Simulation summary

Within DFT (r2SCAN), Ni2RhSe4 (P-1) is found to have a net magnetic moment μ of 0.00 Bohr magnetons per atom.
Within DFT (r2SCAN), YHf5N6 (C2/m) is found to have a lattice parameter along the a axis of 5.604 Å, a lattice parameter b of 9.701 Å, a unit-cell parameter c of 5.613 Å, a crystal density of 12.30 g/cc, a ⟨dNN⟩ of 2.244 Å and a lattice parameter β (conventional cell) of 109.5 degrees.
Within DFT (r2SCAN), a Ti_Sb center in Na2BiSbTe4 (P2/m) (substituted fraction x = 1/4) is found to have a total spin magnetic moment of the cell of 1 μ_B and a largest atomic spin magnetic moment of 0.994 μ_B.
Pt4Si (Ccce) was studied in DFT (r2SCAN), where its crystal density equals 17.04 g/cc, its ΔE vs. competing phases equals 144 meV atom⁻¹, its energy of cohesion equals 5.82 eV atom⁻¹ and its DOS at the Fermi level equals 0.68 per eV per atom.
Within DFT (PBEsol), MgVSi (P4/nmm) (under an applied pressure of 4 GPa) is found to have a lowest ω_opt(Γ) (< 0 if imaginary) of 182.0 cm-1.
Within HSE06 with r²SCAN's spin-orbit shift, 1L-PdS2/1L-MoTe2 is found to have a calculated Eg(MoTe2) of 1.37 eV and a calculated Eg(PdS2) of 2.21 eV.
Tl2TcCl4F2 (C2/m) was studied in r²SCAN+rVV10 shifted to the HSE06 gap, where its photon energy hν at the 1 per micron onset of direct absorption equals 2.98 eV, its calculated absorption edge offset above Eg equals 0.22 eV, its photon energy hν at the 10 per micron onset of direct absorption equals 3.20 eV, its direct optical absorption coefficient α at λ = 589 nm equals 0.00 per μm and its ideal PCE at 0.5 μm absorber thickness (direct transitions only) equals 4.0 %.
An O_i center in SrZr(PO4)2 (P-1) was studied in hybrid DFT (HSE06), where its (2+/+) CTL above the VBM equals 0.33 eV, its (2+/+) CTL below the CBM equals 5.77 eV, its (+/0) CTL above the VBM equals 1.70 eV, its (+/0) CTL below the CBM equals 4.40 eV, its (0/2-) CTL above the VBM equals 3.30 eV and its (0/2-) CTL below the CBM equals 2.79 eV.
Within DFT (PBEsol), the (331) surface of Co2P (Fm-3m) (spin polarization neglected) is found to have a work function of 4.69 eV.
Within r²SCAN+U, K2UBrCl6 (P1) is found to have a DOS effective mass md* of the conduction band of 5.9 mₑ, an effective density of states in the conduction band at 300 K of 3.6e+20 cm⁻³, an energy offset of the next same-spin conduction band of 0.01 eV, an energy distance to the bottom of the conduction band of opposite spin of 0.51 eV, a hole DOS effective mass of 16 mₑ and a Nv at 300 K of 1.6e+21 cm⁻³.
Within DFT (r2SCAN), Ca3EuPt2Si6 (P6/mmm) is found to have a number of electrons in occupied 5d states per Eu atom of 2.0, an occupied Eu 5d band centre relative to EF of -3.27 eV, a number of electrons in occupied 4f states per Eu atom of 6.7, an occupied Eu 4f band centre relative to EF of -0.37 eV, a number of electrons in occupied 5d states per Pt atom of 9.2 and an occupied Pt 5d band centre relative to EF of -3.57 eV.
Within DFT (r2SCAN), Th2OsZn (P21/m) is found to have a formation energy per atom of -0.34 eV atom⁻¹.